Task: estimate the DFT (r2SCAN) result for monoclinic Zn9Cu3Mg (C2/m, No. 12).
Answer: atomic volume 14.1 Å³/atom

Q: What does r2SCAN+rVV10 give for monoclinic Ge3Se7 (Cc, No. 9)?
A: The atomic volume is 28.4 Å³/atom.

Task: estimate the r2SCAN+U result for monoclinic V3Ba2F10 (C2/m, No. 12).
Answer: atomic volume 14.2 Å³/atom

Task: estimate the hybrid DFT (HSE06) result for CsNa2TaSe3O (Cm).
Answer: atomic volume 29.9 Å³/atom

Q: What does AM05 give for B19 PtMo (under biaxial strain of -2.4% in the (010) plane)?
A: The atomic volume is 14.3 Å³/atom.

Q: What does mBEEF give for tetragonal VTiSi (P4/nmm, No. 129)?
A: The atomic volume is 14.3 Å³/atom.

Task: estimate the DFT (PBEsol) result for orthorhombic AlGaBN3 (Imm2, No. 44).
Answer: atomic volume 9.1 Å³/atom

Q: What does r2SCAN+D3(BJ) give for monoclinic ordered SbSe0.5S1.5 (Cm, No. 8)?
A: The atomic volume is 25.7 Å³/atom.